Computed values

Compound  Symmetry  Case  Functional  Remark  Result
In8As7P  F-43m  As vacancy, site 4a at 0 0 0, in the growth that favours it most  r2SCAN+rVV10 with HSE06 band edges  further charges may be stable  formation energy with Fermi level at valence band top (charge +3) 1.58 eV; formation energy with Fermi level at valence band top (charge +2) 1.82 eV; formation energy with Fermi level at valence band top (charge +1) 1.37 eV; formation energy with Fermi level at valence band top (charge 0) 1.90 eV
Mg2(SeO3)F2  Pnma, no. 62  S on the F site, in the growth that favours it most  r2SCAN with HSE06 band edges  -  formation energy with Fermi level at valence band top (charge +2) 1.95 eV; formation energy with Fermi level at valence band top (charge +1) 3.31 eV; formation energy with Fermi level at valence band top (charge 0) 4.97 eV; formation energy with Fermi level at valence band top (charge -1) 8.71 eV
AgCuAl2Se4  I-42m, no. 121  Al on the Cu site, in the growth that favours it most  r2SCAN with HSE06 band edges  further charges may be stable  formation energy with Fermi level at valence band top (charge +2) -0.43 eV; formation energy with Fermi level at valence band top (charge 0) 2.39 eV
AgZnInTe3  Cm, no. 8  Sr on the Ag site, in the growth that favours it most  r2SCAN+rVV10 with HSE06 band edges  -  formation energy with Fermi level at valence band top (charge +1) 1.23 eV; formation energy with Fermi level at valence band top (charge 0) 2.24 eV; formation energy with Fermi level at valence band top (charge -1) 3.74 eV